Computed values

crystal	space group	theory	result
WMoB2	Amm2	DFT-r2SCAN	energy of formation -0.4 eV/atom
TlLi2NaCl6	C2/m, #12	r²SCAN, of the electrons alone, at long wavelengths	birefringence 0.128; refractive index 1.806
Ga2Gd	P6/mmm, #191	DFT-PBE	net moment 0.0 μB/atom
CrAsTe	Pmn2_1, #31	r²SCAN+rVV10	net moment 1.0 μB/atom
Bi4Ni3U3	I-43d, #220	DFT-PBEsol	energy of formation -0.1 eV/atom
Na3SbS4	I-42m, #121	DFT-r2SCAN	energy of formation -0.9 eV/atom
Sr2CoO3F	P-1	DFT-r2SCAN	energy of formation -2.7 eV/atom
1T-PtS2	-	r²SCAN+D4	barrier to sliding 3.28 meV/Å²; barrier to sliding, at the harder gap if there are two 3.28 meV/Å²